compound & space group & system & method & result \\
\hline
Fe$_{2}$MnAl & P4/mmm & - & r2SCAN & elastic constant C$_{11}$ 166 GPa; elastic constant C$_{12}$ 168 GPa; elastic constant C$_{13}$ 110 GPa; elastic constant C$_{33}$ 258 GPa; elastic constant C$_{44}$ 94.7 GPa \\
ordered AlP$_{0.8}$As$_{0.2}$ & I$\bar{4}$m2 & under uniaxial strain of -3.6% in the [100] direction & r2SCAN & cell volume per atom 20.5 Å^3/atom \\